Q: What does MACE-MPA-0 (machine-learned potential) give for In2AgAuNi2 in Amm2, no. 38?
A: The conventional cell volume is 227.0 Å³ and the number of atoms in the cell is 12.

Q: What does r2SCANh give for barium copper sulfide fluoride in P4/nmm, no. 129?
A: The unit-cell volume (8 atoms) is 151.9 Å³.